cubic zinc telluride (ZnTe) [F-43m], 2 GPa | GW (G₀W₀@PBE) | theoretical direct band gap 2.471 eV [experiment: ZnTe (cubic, F-43m) at ambient pressure: band gap 2.2 eV (298 K)]
tetragonal TiMo$_{2}$ [I4/mmm] | r²SCAN | mass density 8.46 g/cm^3 | E$_{coh}$ 5.46 eV atom⁻¹ | density of states at the Fermi energy 0.71 per eV per atom
monoclinic BaSrMg$_{4}$Sb$_{4}$ [C2/m] | r²SCAN (remark: doubtful: it includes the strain energy of another functional's geometry) | formation energy per atom -0.9 eV atom⁻¹
orthorhombic ThNi$_{3}$Pt$_{2}$ [Cmmm] | r²SCAN | maximum local moment m$_{max}$ 0.54 Bohr magnetons | magnetisation μ$_{0M}$ 0.16 T | spin polarization ratio at the Fermi energy (absolute value) 44 % | FM stabilisation energy against the most favourable competing order 16 meV per magnetic atom
orthorhombic Rb$_{2}$CdSiO$_{4}$ [C222$_{1}$] | r²SCAN | mass density 4.75 g/cm^3 | energy above the convex hull of competing phases -11 meV per atom | E$_{coh}$ 4.52 eV atom⁻¹
Zn(SeCN)2 [Fdd2] | r²SCAN | magnetic moment 0.0 μ_B/atom
orthorhombic LaSn [Cmcm] | r²SCAN | intraband plasma energy at the r2SCAN level 2.89 eV | electrical resistivity of a square nanowire 8 nm wide at 300 K (r2SCAN) 41.9 uOhm cm | r2SCAN electron-phonon resistivity at 77 K in the Ziman approximation 12.37 uOhm cm | r2SCAN relative temperature coefficient of the electron-phonon resistivity, d(ln ρ)/dT, at 300 K 0.35 % per K | r2SCAN Drude scattering time τ at 300 K 9.6 fs | resistivity anisotropy ρ$_{max}$/ρ$_{min}$ (r2SCAN) 5.82
monoclinic W$_{2}$MoS$_{6}$ [Cm], freestanding sheet, 2-layer stack | PBE+D3(BJ) | cleavage energy E$_{cl}$ 0.6 J m⁻²
LaSeBr [Pbca] | r2SCAN+rVV10 | mass density 5.25 g/cm^3 | energy above the convex hull of competing phases 21 meV per atom
hexagonal ThIr$_{2}$In [P6$_{3}$/mmc] | r²SCAN | volume per atom 21 Å^3/atom
LuZrTcZn [P4mm] | GGA-PBEsol | resistivity ρ at 300 K 22 uOhm cm
hexagonal boron nitride (BN) [P-6m2], (0001) in-plane biaxial strain of -3% | LDA | elastic strain energy 60.50 meV per atom | average of the two in-plane principal stresses (tension taken as positive) -41.39 GPa
PTeCl9 [Ima2] | HSE06 | theoretical direct band gap 2.91 eV
tetragonal Cd$_{4}$TlP$_{3}$ [P4/mmm], temperature: 300 | PET-OMAD, anharmonic (SCPH), at 300 K (on a structure that the potential relaxed and DFT didn't) | SCPH atomic volume at 300 K using a machine learning interatomic potential 23.59 Å^3/atom
AgCuSi [P63/mmc] | GGA-PBEsol (remark: without LO-TO splitting) | top zone-centre optical mode 275 cm⁻¹
orthorhombic MoTc$_{3}$Al$_{2}$B$_{4}$ [Amm2], wavelength: 633, thickness: 10 | r²SCAN | lowest plasma energy E$_{p}$ over electric-field directions 2.50 eV | power reflection coefficient at 633 nm 52 % | localized surface plasmon resonance quality factor −ε$_{1}$/ε$_{2}$ at 633 nm 0.00 | lightness L* 79 | redness (a*) -2 | CIELAB yellow-blue coordinate b* -2
TlAg5Te4 [I-4m2], no spin | r²SCAN | formation energy per atom -0.1 eV atom⁻¹
hexagonal ScAuSi [P6$_{3}$mc] | r²SCAN | mass density 8.40 g/cm^3 | E$_{coh}$ 4.84 eV atom⁻¹ | density of states at the Fermi energy 0.15 per eV per atom
monoclinic NaLaSiSe$_{4}$ [P2$_{1}$] | r2SCAN+rVV10 | mass density 4.51 g/cm^3 | energy above the convex hull of competing phases -7 meV per atom | E$_{coh}$ 4.40 eV atom⁻¹
GdTiAsO6 [P312] | r2SCAN+U | mass density 5.84 g/cm^3 | energy above the convex hull of competing phases 79 meV per atom
monoclinic LiMnP$_{2}$O$_{7}$ [P2$_{1}$] | PBE+U | largest atomic spin magnetic moment 3.890 Bohr magnetons
tetragonal Zr$_{2}$Ag [I4/mmm] | r²SCAN | ρ$_{ph}$(300 K) along the best-conducting direction (r2SCAN) 22.67 uOhm cm | resistivity anisotropy ρ$_{max}$/ρ$_{min}$ (r2SCAN) 1.29 | r2SCAN electron-phonon resistivity at 77 K in the Ziman approximation 5.10 uOhm cm | r2SCAN relative temperature coefficient of the electron-phonon resistivity, d(ln ρ)/dT, at 300 K 0.35 % per K | r2SCAN Drude scattering time τ at 300 K 12.4 fs | intraband plasma energy at the r2SCAN level 3.85 eV
ScSeCl [P3m1] | rev-vdW-DF2 | mass density 3.58 g/cm^3 | energy above the convex hull of competing phases 61 meV per atom
monoclinic CaAcTeI$_{3}$ [P2$_{1}$/m] | r2SCAN+rVV10 | mass density 5.53 g/cm^3 | E$_{coh}$ 3.99 eV atom⁻¹